## AlBiTe2 [P-3m1, no. 164]
r²SCAN+rVV10 results
ΔHf: -0.22 eV/atom

## Bi4Ba3KO12 [Pmm2, no. 25]
r2SCAN results
ΔHf: -1.83 eV/atom

## KNa2NbBr8 [P-1]
r²SCAN+rVV10 results
volume: 29.9 A^3/atom

## Hf2Ti4In3 [C2/m]
r2SCAN results
resistivity–mean free path product along the worst axis: 58.1 ×10⁻¹⁶ Ω m²

## CuInSeS [Cc], (010) surface, ending in CuS over In, from the bulk band edges
HSE06 results
surface electron affinity (EA): 4.73 eV

## GaMn4Cr [C2/m, no. 12]
r2SCAN results
normalized volume derivative of the magnetic moment, (V/M)(dM/dV): 0.69
hydrostatic bulk modulus: 85.8 GPa

## AgCu3Cs4 [Pmm2, no. 25]
PBEsol results
volume: 37.2 A^3/atom

## reidite (ZrSiO4) [I41/a], P on Si's site
r²SCAN with HSE06 band edges results
remark: further charges may be stable
trap level Et − Ev (0/+): 4.89 eV
trap depth Ec − Et (0/+): 1.08 eV

## AuCs2Br [P4/mmm, no. 123]
r²SCAN+rVV10 shifted to the HSE06 gap results
long-wavelength index of refraction: 2.09
ε_inf: 4.37
RI at 589 nm: 2.24
long-wavelength birefringence: 0.046
refractive-index anisotropy at 589 nm: 0.098
Abbe value: 8.6

## 3R-GaSe
r²SCAN and r²SCAN+rVV10 results
remark: signs depend on the cell's orientation
ionic contribution to the clamped EO tensor element r22: 0.09 pm/V
ionic contribution to the clamped EO tensor element r33: 0.11 pm/V
ionic contribution to the clamped EO tensor element r51: 0.04 pm/V
ionic contribution to the clamped EO tensor element r13: 0.03 pm/V

## Rh2SrAs2 [P21/c, no. 14]
r2SCAN results
EFG tensor eigenvalue Vzz for Sr: -4.60 ×10²¹ V/m²
asymmetry parameter of the electric field gradient at Sr: 0.43
unsigned quadrupole coupling constant (QCC) of Sr: 33.9 MHz
Sr NQR frequency ν_NQR (highest line): 5.57 MHz

## TaCuS3 [Pnma, no. 62], temperature: 300
Boltzmann equation in the hybrid HSE06 results
average lattice thermal conductivity at room temperature from the Boltzmann transport equation (HSE06): 7.02 W/(m·K)
HSE06-BTE phonon thermal conductivity at room temperature, minimised over all directions: 3.42 W/(m·K)
HSE06 Boltzmann-transport lattice thermal conductivity anisotropy (highest/lowest direction) at room temperature: 4.11
mode-averaged relative phonon linewidth ⟨Γ/ω⟩ (HSE06 + BTE, 300 K): 1.77 %
proportion of lattice thermal conductivity due to interband phonon tunnelling at room temperature (Boltzmann transport, HSE06): 1.32 %